- orthorhombic Ba-Sr-Pd compound BaSrPd10 (space group Pmmm, No. 47): r2SCAN cell volume V 227.3 Å³, number of formula units Z 1
- BaAlH5 (space group Pna21): r2SCAN volume of the conventional unit cell (28 atoms) 328.2 Å³, volume per atom 11.72 Å³